{"compound": "Bi₃FeAl₂O₉", "space_group": "P4/mmm", "method": "DFT (PBE)", "remark": "another spin order may be lower", "magnetic moment [μB/formula unit]": 2.38}
{"compound": "CaVO₃", "space_group": "Cmcm", "method": "hybrid DFT (HSE06)", "remark": "another spin order may be lower", "magnetic moment per formula unit [μB]": 1.0}
{"compound": "Mn₄InAlC₂", "space_group": "P-6m2", "method": "DFT (PBE)", "remark": "other calculations of this phase find no net moment", "net moment [μB/formula unit]": 7.76}
{"compound": "DyTaO₄ (dysprosium tantalate)", "space_group": "P2/c", "method": "DFT (r2SCAN)", "remark": "4f moments left out", "total magnetic moment [μB per formula unit]": 0.00}
{"compound": "NaMn₃AlO₈", "space_group": "R-3m", "method": "hybrid DFT (HSE06)", "magnetic moment [μB per formula unit]": 0.00}
{"compound": "TaCo2Pd", "space_group": "Pmmn", "method": "DFT (PBEsol)", "remark": "another spin order may be lower", "magnetic moment [μB/formula unit]": 0.81}
{"compound": "Ta₂NiPt₃", "space_group": "Pmm2", "method": "DFT (r2SCAN)", "magnetic moment [μB per formula unit]": 0.00}
{"compound": "Sr₂Nb₈O₁₁", "space_group": "I4/mmm", "method": "DFT (r2SCAN)", "total magnetic moment [μB per formula unit]": 0.00}
{"compound": "LiBrO4", "space_group": "I-4", "method": "r2SCAN+rVV10", "total magnetic moment [μB/formula unit]": 0.00}
{"compound": "TiNb₈C₆As₄", "space_group": "P2/m", "method": "DFT (r2SCAN)", "net moment [μB/formula unit]": 0.00}
{"compound": "ZrMoPtSe₆", "space_group": "R3", "method": "DFT (PBE)", "magnetic moment per formula unit [μB]": 0.00}
{"compound": "RbAuCO3", "space_group": "Fmmm", "method": "HSE06+D3", "net moment [μB per formula unit]": 0.00}
{"compound": "BiReO5", "space_group": "P212121", "method": "DFT (r2SCAN)", "magnetic moment [μB per formula unit]": 0.00}
{"compound": "MnPtCr₂O₈", "space_group": "Cmmm", "method": "r2SCAN+U", "magnetic moment per formula unit [μB]": 1.00}
{"compound": "Ca₂NiRhH₆", "space_group": "Fm-3m", "method": "DFT (PBEsol)", "total magnetic moment per formula unit [μB]": 0.00}
{"compound": "MgNi₂Bi", "space_group": "P3", "method": "r2SCAN+rVV10", "remark": "the magnetic order is undecided", "net magnetic moment per formula unit [μB]": 0.62}
{"compound": "Li₄MgNi₃O₈", "space_group": "R-3m", "method": "DFT (r2SCAN)", "remark": "the magnetic order is undecided", "magnetic moment [μB/formula unit]": 2.00}
{"compound": "MgZn₂BeS₄", "space_group": "I-42m", "method": "r2SCAN+rVV10", "magnetic moment per formula unit [μB]": 0.00}
{"compound": "Bi₂Hg₃Te₆", "space_group": "P31m", "method": "r2SCAN+D4", "total spin moment [μB/formula unit]": 0.00}
{"compound": "Ca₂Pd₉B₆", "space_group": "P6/mmm", "method": "DFT (PBE)", "magnetic moment [μB per formula unit]": 0.00}
{"compound": "wurtzite magnesium sulfide", "space_group": "P6₃mc", "method": "DFT (r2SCAN)", "net moment per formula unit [μB]": 0.00}
{"compound": "VFeCoNi", "space_group": "Pmmm", "method": "DFT (PBEsol)", "remark": "doubtful", "net moment per formula unit [μB]": 1.76}
{"compound": "MnCoGe", "space_group": "P6₃/mmc", "method": "SOGGA", "net moment [μB/formula unit]": 2.87}
{"compound": "CaV2P2O10", "space_group": "Fdd2", "method": "DFT (r2SCAN)", "magnetic moment [μB/formula unit]": 2.00}